Simulation summary

hybrid DFT (HSE06) predicts that a (11-20)-oriented surface of ScZr2Rh4Zn (space group R-3m) (t_film = 6.7 Å) has an average DOS within approximately ±0.2 eV of the Fermi level of 0.525 states/eV per atom. r2SCAN with HSE06's shift gives amorphous Ge-doped In2O3 (19 cation % Ge) (remark: a learned potential made the glass) a refractive index n at λ = 633 nm of 2.074. TM predicts that PdCd3 (space group Fmmm) has a mean atomic volume of 18.1 Å3/atom. r2SCAN+U and HSE06 gives SrNi3(CO3)4 (space group R32) a high-frequency relative permittivity of 3.08, a n of 1.76, a Δn of 0.202, a sub-bandgap reflectance of 0.075, an electronic polarizability of 20.1 Å³ per formula unit and a maximum polar-mode LO frequency ωLO of 1619 1/cm. r2SCAN+rVV10 gives Ge5SbTe7 (space group Cm) a density of states at the Fermi energy including spin-orbit interaction of 0.39 per eV per atom. DFT (r2SCAN) predicts that BiPd2O4 (space group I4_1/a) has a Vzz at the Bi nucleus of 16.1 ×10²¹ V/m², a Bi quadrupolar asymmetry parameter ηQ of 0.00, a magnitude of CQ(Bi) of 164 MHz, a highest ν_NQR(Bi) of 27.4 MHz, a Vzz at the O nucleus of -4.57 ×10²¹ V/m² and an O quadrupolar asymmetry parameter ηQ of 0.83. DFT (r2SCAN) gives Hf2RuGe2 (space group P4/mbm) a density of states at the Fermi energy including spin-orbit interaction of 0.27 per eV per atom. r2SCAN + spin-orbit coupling predicts that AgZn2InTe4 (space group I-42m) (remark: The undoped crystal's own electrons and holes change the coefficient by 10 μV/K or more up to 10¹⁸ per cm³ at 900 K, and the second set's often at heavier doping and lower temperature too. Those values hang on the gap, and on giving electrons and holes the same relaxation time. r2SCAN usually makes a gap too narrow. HSE06 gives these bands a gap of 1.28 eV) has an intrinsic carrier conc. (T = 600 K) of 1.8e+15 cm^-3 and an intrinsic carrier conc. (T = 900 K) of 6.9e+16 cm^-3. r2SCAN+rVV10 predicts that Cs2KTe3 (space group Cmcm) has an electronic density of states at the Fermi level N(EF) of 0.31 per eV per atom. DFT (r2SCAN) predicts that marcasite-type RuSb2 (space group Pnnm) has a thermal pressure slope ∂Pth/∂T along a at 300 K of 2.9 MPa/K, a b-axis thermal pressure coefficient at 300 K of 2.8 MPa/K and a thermal pressure coefficient along the c axis at 300 K of 2.4 MPa/K. r2SCAN shifted to the HSE06 gap gives Zn2Sn2AsP3 (space group C2) a n(0) of 3.23, a high-frequency relative permittivity of 10.4, a n at 589 nm of 3.80, a long-wavelength birefringence of 0.039, an optical birefringence at 589 nm of 0.083 and a direct-transition absorption onset at α = 1 × 10⁴ cm⁻¹ of 1.47 eV. DFT (LDA) predicts that Ga4NPAs2 (space group Pmm2) (remark: doubtful: the average over energy may be far from the value at the Fermi level itself, and can even change the other way) has an average DOS within approximately ±0.4 eV of the Fermi level of 0.037 states/eV per atom. an estimate of Ce³⁺'s light (r2SCAN+U ΔSCF and a learned potential's force constants) gives SrLu2O4 (space group Pnma) an estimated Stokes shift for trivalent cerium of 0.31 eV and an estimated PL linewidth of each Ce(III) doublet component at T = 300 K of 233 meV. DFT (r2SCAN) gives La3Ru3Ga (space group Cmcm) a small-sphere absorption in water over the 400–700 nm range of 12 μm²/μm³ and a small-sphere absorption in water over the 700–1350 nm range of 4.0 μm²/μm³. DFT (r2SCAN) gives Ba2Cr2OSe2F2 (space group I4/mmm) a Curie–Weiss temperature of -535 K, a spin-wave bandwidth of 117 meV and a spin-wave velocity along the fastest direction of 27 km/s. hybrid DFT (HSE06) gives Cr2(SO4)3 (space group R-3) a computed lowest direct bandgap of 4.87 eV.